Crystal & Space group & System & Method & Average κ$_L$ at 300 K (BTE, r2SCAN) [W/(m K)] & Minimum principal component of κ$_{ph}$(300 K) from the BTE at the r²SCAN level [W/(m K)] & κ$_L$ anisotropy (max/min) at 300 K from the r²SCAN phonon BTE & Mean relative phonon linewidth at 300 K (r2SCAN) [%] & Relative coherence contribution to the lattice thermal conductivity at 300 K (r2SCAN) [%] \\
\hline
PbDyCuS$_3$ & No. 62 & temperature: 300 & Boltzmann equation in r²SCAN & 0.61 & 0.35 & 2.62 & 6.8 & 35 \\